Computed values

crystal; symmetry; method; result
NaSc2O2N; P-3m1, trigonal; r²SCAN; unit-cell volume (Z = 1) 69.42 Å³
Al2CrO6; P4_2/mnm, tetragonal; r²SCAN; "unit-cell volume 162.4 Å³; number of formula units Z 2; volume per atom 9.020 Å³"
Pr2Rh3Ge; R-3m, rhombohedral; r²SCAN; "unit-cell volume (hexagonal axes) 337.3 Å³; number of atoms in the cell 18; volume per atom 18.74 Å³"
PbBaZr2O6; P4/mmm; PET-MAD-S 1.6 (machine-learned potential); unit-cell volume (Z = 1) 146.1 Å³
VMn2B3; C2/c, monoclinic; r²SCAN; "unit-cell volume 207.8 Å³; number of atoms in the cell 24; volume per atom 8.660 Å³"
ScNi4Sn; F-43m; GGA-PBE; "unit-cell volume (Z = 4) 330.5 Å³; volume per atom 13.77 Å³"
Fe4RhPd4; I4/mmm, tetragonal; PET-OMat-S (machine-learned potential); "unit-cell volume 250.9 Å³; number of atoms in the cell 18; volume per atom 13.94 Å³"
VNiGe; Pnma, orthorhombic; r²SCAN; "unit-cell volume 153.6 Å³; number of atoms in the cell 12; volume per atom 12.80 Å³"